First-principles data

HfNbC2 [Fmmm] by PBE → unit-cell volume 758.3 Å³, number of atoms in the cell 64
Pb2SeTe [P4mm] by r2SCAN → volume of the conventional unit cell 130.8 Å³, number of formula units Z 1, volume per atom 32.71 Å³
HfSnO4 [Cmmm] by r2SCAN → unit cell volume 148.2 Å³, number of formula units Z 2
CuHgSBr [Pmma] by r2SCAN+rVV10 → volume of the conventional unit cell 375.7 Å³, number of atoms in the cell 16, volume per atom 23.48 Å³
K2C3O3N3H [Cmcm] by r2SCAN → volume of the conventional unit cell (48 atoms) 593.8 Å³
Sr2Nb5O9 [P4/mmm] by PBEsol → unit cell volume (Z = 1) 204.2 Å³
Hg4S3Se [Pm] by Stillinger-Weber (force field) → volume of the conventional unit cell (8 atoms) 206.6 Å³, volume per atom 25.83 Å³
Sc4Se3SCl4 [Fmm2] by HSE06+D3 → unit-cell volume 1196 Å³, number of atoms in the cell 48
In2Ga2S3Se [R3m] by HSE06+D3(BJ) → unit cell volume (hexagonal axes, 24 atoms) 559.9 Å³
CaCuTeO5 [C2/c] by r2SCAN+U → volume of the unit cell 400.3 Å³, number of atoms in the cell 32
TaNi6Ga [P4/mmm] by MACE-MPA-0 (machine-learned potential) → volume of the unit cell 95.22 Å³, number of formula units Z 1, volume per atom 11.90 Å³
MgCo3O4 [P2/m] by rigid-ion Morse (force field) (remark: doubtful) → unit cell volume 76.35 Å³, number of atoms in the cell 8
Cu3SbSe4 [I-42m] by LDA → cell volume (Z = 2) 345.4 Å³
NiCr2O4 [Fd-3m] by SevenNet-0 (machine-learned potential) → unit cell volume (56 atoms) 608.8 Å³, volume per atom 10.87 Å³
CsB4CN3 [Cmcm] by r2SCAN → unit cell volume 548.3 Å³, number of formula units Z 4
monoclinic HfO2 [P21/c] by MACE-MPA-0 (machine-learned potential) → volume of the conventional unit cell 141.0 Å³, number of formula units Z 4
Mn2VF6 [P42/m] by r2SCAN+U → volume of the conventional unit cell (18 atoms) 368.6 Å³
Al4SbP3 [P-43m] by PBEsol → cell volume V 179.6 Å³, number of atoms in the cell 8, volume per atom 22.45 Å³
CuMgFeO3 [P2/m] by r2SCAN+U → volume of the conventional unit cell 770.4 Å³, number of formula units Z 12
La2Pt4As3P [P-4m2] by r2SCAN → unit cell volume 193.9 Å³, number of formula units Z 1
SrCa2Tl2As4 [C2/m] by PET-OMat-S (machine-learned potential) → cell volume V 554.0 Å³, number of atoms in the cell 18
Ni3Ti-type HfPt3 by r2SCAN → unit cell volume (Z = 4) 257.4 Å³, volume per atom 16.09 Å³
MgIr2Sn [Fm-3m] by r2SCAN → unit cell volume 251.0 Å³, number of formula units Z 4
Cs2SnCl2I2 [I4/mmm] by PBEsol → cell volume V 574.7 Å³, number of formula units Z 2